{"formula": "I-WCu2S4", "sg": "I-42m, no. 121", "case": "F incorporated on the S sublattice", "xc": "r²SCAN+rVV10 with HSE06 band edges", "unpaired electrons (charge +1)": 0.00, "unpaired electrons (charge 0)": 1, "unpaired electrons (charge -1)": 0.00}
{"formula": "MoTe2", "sg": "P-6m2, no. 187", "case": "Ta incorporated on the Mo sublattice, 2h (1/3, 2/3, z) site with z = 0.32", "xc": "r²SCAN+rVV10 with HSE06 band edges", "unpaired electrons (charge 0)": 1, "unpaired electrons (charge -1)": 0.00}
{"formula": "C15H12Br2N2O3", "sg": "Cc, no. 9", "case": "H vacancy defect, Wyck. 4a, frac. coords. 0.25 0.03 0.76", "xc": "r²SCAN+rVV10 with HSE06 band edges", "remark": "further charges may be stable", "unpaired electrons (charge 0)": 1, "unpaired electrons (charge -1)": 0.00}
{"formula": "HfCa2O4", "sg": "Pbam, no. 55", "case": "O interstitial", "xc": "r²SCAN with HSE06 band edges", "remark": "further charges may be stable", "unpaired electrons (charge +1)": 1, "unpaired electrons (charge 0)": 0.00, "unpaired electrons (charge -1)": 1, "unpaired electrons (charge -2)": 0.00}
{"formula": "La2ZnPdO6", "sg": "P21/c", "case": "La on Pd's site", "xc": "r²SCAN with HSE06 band edges", "unpaired electrons (charge +1)": 0.00, "unpaired electrons (charge 0)": 1, "unpaired electrons (charge -1)": 0.00}
{"formula": "Ta3Ba2CsO10", "sg": "P4/mmm, no. 123", "case": "W incorporated on the Ta sublattice, Wyckoff site 2h, x = 0.5, y = 0.5, z = 0.21", "xc": "r²SCAN with HSE06 band edges", "remark": "further charges may be stable", "unpaired electrons (charge +1)": 0.00, "unpaired electrons (charge 0)": 1}
{"formula": "BeHgS2", "sg": "I-42d, no. 122", "case": "Li incorporated on the Hg sublattice", "xc": "r²SCAN with HSE06 band edges", "unpaired electrons (charge 0)": 1, "unpaired electrons (charge -1)": 0.00}
{"formula": "MgS", "sg": "R3m", "case": "P on S's site, site 3a at 0 0 0.31", "xc": "r²SCAN with HSE06 band edges", "unpaired electrons (charge +3)": 0.00, "unpaired electrons (charge +2)": 1, "unpaired electrons (charge +1)": 0.00, "unpaired electrons (charge 0)": 1, "unpaired electrons (charge -1)": 0.00}